| crystal | space group | case | functional | median mean free path of heat carriers [nm] | κ-weighted median phonon speed [km/s] | median τ of heat-carrying phonons [ps] |
|---|---|---|---|---|---|---|
| Ca3Ir(CN)3 | P63/m | at 300 K | r2SCAN meta-GGA | 23 | 2.4 | 8.1 |
| NaVSi2O6 | C2/c | at 600 K | r²SCAN+U | 13 | 4.0 | 3.0 |
| MnAs₂O₄ | P4₂/mbc, #135 | at T = 600 K | r²SCAN+U | 10 | 2.4 | 3.7 |
| ordered ZnTe₀.₂Se₀.₈ | I4̄m2, #119 | at T = 300 K | r2SCAN meta-GGA | 110 | 2.2 | 49 |
| CdInSbS | R3m, #160 | at T = 600 K | r²SCAN+rVV10 | 51 | 1.8 | 26 |
| Te₂SO₇ | Pmn2₁, #31 | at T = 300 K | r²SCAN+rVV10 | 16 | 2.0 | 7.3 |
| Mn₂CrSe₃S | Cm, #8 | at T = 600 K | r2SCAN meta-GGA | 4.9 | 2.1 | 2.3 |
| Cs₂RbV₃F₁₂ | P1̄, #2 | at T = 300 K | r²SCAN+U | 1.3 | 1.8 | 0.65 |